Calculated properties

Compound	Symmetry	Method	Remark	Result
IIn	Cmcm, No. 63	LDA	-	cell volume V (Z = 4) 262.1 Å³; volume per atom 32.76 Å³
NaCl-type AsSn	-	r2SCAN	-	volume of the unit cell 190.3 Å³; number of atoms in the cell 8; volume per atom 23.79 Å³
CaN4Si2Zn	I-4, No. 82	r2SCAN	-	unit cell volume 179.9 Å³; number of atoms in the cell 16; volume per atom 11.24 Å³
Ge4Si2W3	C222, No. 21	r2SCAN	-	unit cell volume (18 atoms) 260.6 Å³; volume per atom 14.48 Å³
GaTaO4	F-43m	WC	-	conventional cell volume 608.7 Å³; number of formula units Z 4
C5Ge3Si6Sn2	P3m1, No. 156	rev-vdW-DF2	-	unit cell volume 246.8 Å³; number of formula units Z 1
IrLi2Mg	I4/mmm, No. 139	PBEsol	-	conventional cell volume (8 atoms) 116.1 Å³
AtHg	Fm-3m, No. 225	PBEsol	-	unit cell volume (Z = 4) 270.4 Å³
MoPdGe	P4/nmm	WC	-	unit-cell volume (6 atoms) 93.78 Å³
PdSbY	P63mc, No. 186	r2SCAN	-	volume of the unit cell 135.0 Å³; number of formula units Z 2
BiLaNa2S3Te	Pm, No. 6	optB88-vdW	-	unit cell volume 218.1 Å³; number of formula units Z 1; volume per atom 27.26 Å³
NbInPb	Cmcm	HSE06	-	unit cell volume 260.8 Å³; number of atoms in the cell 12; volume per atom 21.74 Å³
PtSe8Sn3	C2/m, No. 12	LDA	-	unit cell volume (24 atoms) 571.6 Å³
Al7As2Sb5	R3m, No. 160	PBEsol	-	cell volume (hexagonal axes, 42 atoms) 1153 Å³
AsBPTl	R3m, No. 160	r2SCAN	-	conventional cell volume (hexagonal axes, Z = 3) 241.6 Å³
AgS16Sc31Se32	C2/m, No. 12	r2SCANh	-	unit-cell volume (160 atoms) 3722 Å³
FInO3Se	P21/m, No. 11	r2SCAN+D3(BJ)-ATM	-	unit cell volume 178.8 Å³; number of formula units Z 2
gillespite II (BaFeO10Si4)	-	r2SCAN+U	-	volume of the unit cell (32 atoms) 453.4 Å³
SnCdTe2	P3m1	r2SCAN+rVV10	-	cell volume (Z = 2) 294.3 Å³
C2H6Zn	P21/c	HSE06+D3	doubtful: two programs disagree under rVV10	cell volume 179.3 Å³; number of atoms in the cell 18
Mo3W	Fm-3m, No. 225	PET-OMat-S (machine-learned potential)	-	unit cell volume (16 atoms) 254.2 Å³
PtSi2Ti2	Immm, No. 71	r2SCAN	-	cell volume (Z = 2) 149.4 Å³; volume per atom 14.94 Å³
P3V2W	P-62c, No. 190	PET-OMAD-S (machine-learned potential)	-	volume of the conventional unit cell 160.3 Å³; number of formula units Z 2
Al2PSb	R3m, No. 160	SevenNet-l3i5+D3(BJ) (machine-learned potential)	-	cell volume V (hexagonal axes) 291.9 Å³; number of atoms in the cell 12
C9H11NS3	P1, No. 1	rVV10	-	unit-cell volume 268.3 Å³; number of atoms in the cell 24; volume per atom 11.18 Å³
Al12NiSc4	Im-3m, No. 229	r2SCAN	-	volume of the unit cell (Z = 2) 570.9 Å³; volume per atom 16.79 Å³
GaH2InSr	P3m1, No. 156	r2SCAN	-	unit cell volume 88.45 Å³; number of atoms in the cell 5
Ba2F5IMn	C2/m, No. 12	HSE06	-	volume of the unit cell 729.4 Å³; number of atoms in the cell 36; volume per atom 20.26 Å³
Ge2Si2Sn	Imm2, No. 44	HISS	-	unit cell volume 469.4 Å³; number of atoms in the cell 20
Ca6O7STa	F-43m, No. 216	CHGNet 0.3.0 (machine-learned potential)	-	unit cell volume 996.1 Å³; number of formula units Z 4; volume per atom 16.60 Å³
NbO8TaY2	Immm, No. 71	r2SCAN	-	conventional cell volume (24 atoms) 318.5 Å³
Al3N4Sc	Pm-3m, No. 221	PBE	-	unit cell volume 75.07 Å³; number of formula units Z 1; volume per atom 9.384 Å³